We ran PET-OMAD-S (machine-learned potential) on MoP (P-6m2) (-1.5% uniaxial strain along [11-20], other dimensions held) and found that its energy relative to the unstrained cell is 3.066 meV/atom and its uniaxial stress, positive in tension is -4.770 GPa. We ran GGA-PBEsol on Cu<sub>2</sub>O (red copper oxide) (#224) (uniaxially strained by +0.5% along [001]) and found that its energy relative to the unstrained cell is 0.037 meV/atom and its uniaxial stress, positive in tension is 0.118 GPa. When BiSb3Se4Te2 (Pm) (+2.4% biaxial strain in the (001) plane) is calculated with MACE-MPA-0+D3(BJ) (machine-learned potential), the energy relative to the unstrained cell is 5.990 meV/atom and the mean in-plane stress, positive in tension is 1.395 GPa. We ran PET-MAD-S 1.6 (machine-learned potential) on zincblende zinc monosulfide (uniaxially strained by -0.5% along [111]) and found that its energy relative to the unstrained cell is 0.189 meV/atom and its uniaxial stress, positive in tension is -0.604 GPa. When GeGa<sub>2</sub>Te<sub>4</sub> (#166) (biaxially strained by +0.8% in the (0001) plane) is calculated with LDA (remark: doubtful), the energy relative to the unstrained cell is 1.071 meV/atom. We ran GGA-PBE on rutile SnO2 (P42/mnm) (-3% biaxial strain in the (001) plane, other dimensions held) and found that its energy relative to the unstrained cell is 28.70 meV/atom and its mean in-plane stress, positive in tension is -12.62 GPa. When SnSi<sub>3</sub> (#156) (biaxially strained by +2% in the (0001) plane) is calculated with GGA-PBE, the energy relative to the unstrained cell is 8.966 meV/atom and the mean in-plane stress, positive in tension is 2.954 GPa. We ran Tersoff (force field) on zincblende gallium monoarsenide (uniaxially strained by +1.5% along [001]) and found that its energy relative to the unstrained cell is 1.546 meV/atom and its uniaxial stress, positive in tension is 1.476 GPa. When SrGaGeH (#156) (biaxially strained by +1% in the (0001) plane) is calculated with vdW-DF-C09, the energy relative to the unstrained cell is 1.596 meV/atom and the mean in-plane stress, positive in tension is 1.452 GPa. When Al<sub>3</sub>PSb<sub>2</sub> (#119) (+3.38% shear deformation between [001] and [100]) is calculated with PET-MAD-S 1.6+D3(BJ) (machine-learned potential), the energy relative to the unstrained cell is 4.168 meV/atom and the shear stress is 1.522 GPa. We ran PET-MAD-S 1.6 (machine-learned potential) on InGaZnO<sub>4</sub> (indium gallium zinc oxide) (#160) ((0001) biaxial strain, ε<sub>∥</sub> = +2%, ε<sub>⊥</sub> = 0) and found that its energy relative to the unstrained cell is 10.92 meV/atom and its mean in-plane stress, positive in tension is 7.181 GPa. When Be (beryllium) (#194) (uniaxially strained by +2.4% along [0001]) is calculated with r²SCAN (remark: doubtful), the energy relative to the unstrained cell is 5.660 meV/atom. When zincblende indium monophosphide (#216) (uniaxially strained by -0.5% along [111]) is calculated with LDA, the energy relative to the unstrained cell is 0.216 meV/atom and the uniaxial stress, positive in tension is -0.552 GPa. We ran vdW-DF-C09 on InTe (Fm-3m) (-2% biaxial strain in the (111) plane) (remark: doubtful) and found that its energy relative to the unstrained cell is 4.668 meV/atom. When Rb (elemental rubidium) (#229) (biaxially strained by -1.6% in the (001) plane) is calculated with PBE+SOC (remark: doubtful), the energy relative to the unstrained cell is 0.531 meV/atom. When Sn<sub>2</sub>Sb<sub>2</sub>Te<sub>5</sub> (#160) (biaxially strained by +1% in the (0001) plane) is calculated with r2SCAN+rVV10, the energy relative to the unstrained cell is 1.477 meV/atom and the mean in-plane stress, positive in tension is 0.692 GPa.